Simulation summary

PBEsol+DMFT predicts that La5NiTe2 in Pbam has an electronic heat capacity coefficient of 31.768 mJ/(mol K²).
DFT-r2SCAN gives Na₂CrVN₄ in I-4, No. 82 a hull distance of 64 meV/atom, a crystal binding energy relative to isolated atoms of 4.36 eV atom⁻¹, a density of states at the Fermi energy of 0.19 per eV per atom, a γ_band of 3.60 mJ/(mol K²) and a ρ of 3.19 g/cm³.
PBEsol+DMFT predicts that Rh₄Ni₃ in Cm, No. 8 (at 7.5 GPa) has an electronic heat capacity coefficient of 50.323 mJ/(mol K²).
r²SCAN+rVV10 predicts that Fr₂U₃S₆ in C2/m, No. 12 has a hull distance of 0.0 meV/atom, a density of states at the Fermi energy of 0.34 per eV per atom, a γ_band of 8.7 mJ/(mol K²), a ρ of 6.15 g/cm³ and a DFT+SOC formation energy of -1.750 eV atom⁻¹.